First-principles data

When Cs3ErTe3 (C2/m, No. 12) is calculated with r2SCAN, harmonic, the high-to-low edge ratio of the lowest-lying vibrational band gap at the r2SCAN level (1 if no gap opens) is 1.42, the r2SCAN zero-point vibrational energy is 12.5 meV/atom and the vibrational contribution to the entropy at 298 K using the r²SCAN functional is 407.4 J/(mol K).

We ran r2SCAN, harmonic on Sc5Zr4N10 (C2/m, No. 12) and found that its high-to-low edge ratio of the lowest-lying vibrational band gap at the r2SCAN level (1 if no gap opens) is 1, its r2SCAN zero-point vibrational energy is 68.6 meV/atom and its vibrational contribution to the entropy at 298 K using the r²SCAN functional is 315 J/(mol K).

When Nb3Be2Si2 (Immm, No. 71) is calculated with r2SCAN, harmonic, the high-to-low edge ratio of the lowest-lying vibrational band gap at the r2SCAN level (1 if no gap opens) is 1.35, the r2SCAN zero-point vibrational energy is 65.4 meV/atom and the vibrational contribution to the entropy at 298 K using the r²SCAN functional is 130.9 J/(mol K).

When Cs2Ag2ZrTe4 (C222, No. 21) is calculated with r2SCAN+rVV10, harmonic, the high-to-low edge ratio of the lowest-lying vibrational band gap at the r2SCAN level (1 if no gap opens) is 1.09, the r2SCAN zero-point vibrational energy is 17.5 meV/atom and the vibrational contribution to the entropy at 298 K using the r²SCAN functional is 445.5 J/(mol K).

When hafnon (HfSiO4) (element: O) is calculated with r2SCAN+rVV10, harmonic, the high-to-low edge ratio of the lowest-lying vibrational band gap at the r2SCAN level (1 if no gap opens) is 1.01, the r2SCAN zero-point vibrational energy is 88.6 meV/atom, the vibrational contribution to the entropy at 298 K using the r²SCAN functional is 90.6 J/(mol K), the average vibrational frequency of O (r2SCAN) is 520 cm-1, the O-sublattice mean force constant at the r2SCAN level is 330 N/m and the RMS displacement of O along one axis at 0 K (r2SCAN) is 0.0527 angstrom.

We ran r2SCAN, harmonic on LiSbF6 (R-3, No. 148) and found that its high-to-low edge ratio of the lowest-lying vibrational band gap at the r2SCAN level (1 if no gap opens) is 1.25, its r2SCAN zero-point vibrational energy is 58.3 meV/atom and its vibrational contribution to the entropy at 298 K using the r²SCAN functional is 187.2 J/(mol K).

Experimentally, AlPO4 (berlinite, P3121) has a standard entropy of 90.79 J/(mol K) (single crystal, 298 K). When AlVO4-type AlPO4 is calculated with r2SCAN, harmonic, the high-to-low edge ratio of the lowest-lying vibrational band gap at the r2SCAN level (1 if no gap opens) is 1.17, the r2SCAN zero-point vibrational energy is 103.4 meV/atom and the vibrational contribution to the entropy at 298 K using the r²SCAN functional is 71.4 J/(mol K).

We ran r2SCAN, harmonic on Al3BC (P63cm, No. 185) and found that its high-to-low edge ratio of the lowest-lying vibrational band gap at the r2SCAN level (1 if no gap opens) is 1.02, its r2SCAN zero-point vibrational energy is 83.4 meV/atom and its vibrational contribution to the entropy at 298 K using the r²SCAN functional is 65.0 J/(mol K).

We ran r2SCAN, harmonic on Be4SiO3N2 (I-4m2, No. 119) and found that its high-to-low edge ratio of the lowest-lying vibrational band gap at the r2SCAN level (1 if no gap opens) is 1, its r2SCAN zero-point vibrational energy is 116.5 meV/atom and its vibrational contribution to the entropy at 298 K using the r²SCAN functional is 69 J/(mol K).

We ran r2SCAN, harmonic on WGaB (Cmcm) and found that its high-to-low edge ratio of the lowest-lying vibrational band gap at the r2SCAN level (1 if no gap opens) is 1.52, its r2SCAN zero-point vibrational energy is 56.2 meV/atom and its vibrational contribution to the entropy at 298 K using the r²SCAN functional is 69.9 J/(mol K).

When Cu2NS4 (C2/m, No. 12) is calculated with r2SCAN+rVV10, harmonic, the high-to-low edge ratio of the lowest-lying vibrational band gap at the r2SCAN level (1 if no gap opens) is 1.28, the r2SCAN zero-point vibrational energy is 48.2 meV/atom and the vibrational contribution to the entropy at 298 K using the r²SCAN functional is 208.6 J/(mol K).

We ran r2SCAN, harmonic on In3AlN4 (Cm) and found that its high-to-low edge ratio of the lowest-lying vibrational band gap at the r2SCAN level (1 if no gap opens) is 1.18, its r2SCAN zero-point vibrational energy is 69.6 meV/atom and its vibrational contribution to the entropy at 298 K using the r²SCAN functional is 155.2 J/(mol K).